First-principles data

PBE+U predicts that tetragonal VCoInF6 (P42nm) has a net moment of 0.00 μB/formula unit.

HSE06 gives trigonal AlMg2Ca2ON3 (P3m1) a net moment of 0.00 μB/formula unit.

r²SCAN predicts that cubic CoMnSr2O6 (Fm-3m) has a net moment of 7.48 μB/formula unit.

r2SCAN+rVV10 gives orthorhombic SnS3 (P21212) a net moment of 0.00 μB/formula unit.

r2SCAN+rVV10 gives (NO)(PF6) (R3m) a net moment of 0.00 μB/formula unit.

r2SCAN+U+rVV10 gives PbMn3Br8 (R-3m) a net moment of 0.00 μB/formula unit.

r2SCAN+rVV10 gives tetragonal IrThCl (P4/nmm) a net moment of 0.00 μB/formula unit.

r2SCAN+U gives NaAgFeF6 (C2) (remark: the magnetic order is undecided) a net moment of 0.00 μB/formula unit.